Computed values

We ran r²SCAN on ZrCrAgS4 (space group Imma) and found that its nearest-neighbour Cr–S distance is 2.45 Å, its nearest-neighbour Ag–S distance is 2.47 Å and its nearest-neighbour Zr–S distance is 2.57 Å.
We ran r2SCAN+rVV10 on SnCe2Tl3S6 (space group C2/m) and found that its nearest-neighbour Ce–S distance is 2.78 Å, its nearest-neighbour Sn–S distance is 2.88 Å and its nearest-neighbour Tl–S distance is 3.17 Å.